Simulation summary

According to DFT-r2SCAN, ZnTiO3 [I4/mcm] (remark: doubtful) has a hole effective mass mh* harmonically averaged over directions of 0.659 m0.